First-principles data

crystalline AlTa electrode on amorphous HfO2, interfacial oxygen 7 nm⁻² by r2SCAN meta-GGA (remark: a learned potential made the glass) → vacuum work function of the electrode cleaved from the insulator 4.661 eV, work of adhesion W_ad for rigid separation 2.936 J m⁻²